[r²SCAN] monoclinic Ag₂In₂Se₃S (C2): total spin moment per formula unit = 0.00 μB
[r²SCAN] tetragonal RbFeVS₄ (I4̄): total spin moment per formula unit = 0.00 μB
[r2SCAN+rVV10] monoclinic SnCF₈ (P2₁/c): total spin moment per formula unit = 0.00 μB
[r²SCAN] tetragonal ScCoNiSi₃ (I4/mmm): total spin moment per formula unit = 0.00 μB